| Crystal | Space group | Theory | Result |
|---|---|---|---|
| Bi3VO7 | P-1 | r²SCAN | hole mass (at 5° from [110]) 8.7 m_e; hole mass (at 31° from [1−1−1]) 22 m_e; hole mass (at 9° from [1−11]) 38 m_e |
| MnCr₂TeO₈ | Cmmm, #65 | r²SCAN+U | hole mass (along c) 2.3 m_e; hole mass (along a) 5.4 m_e; hole mass (along b) 6.6 m_e |
| C22H19NOSe | P1 | r²SCAN+rVV10 | hole mass (at 4° from a) 6.6 m_e; hole mass (at 13° from c) 17 m_e |
| Sr₂CaUN₄ | P2/m, #10 | r²SCAN | hole mass (along [10−1]) 0.75 m_e; hole mass (along b) 1.4 m_e; hole mass (at 3° from [101]) 2.1 m_e |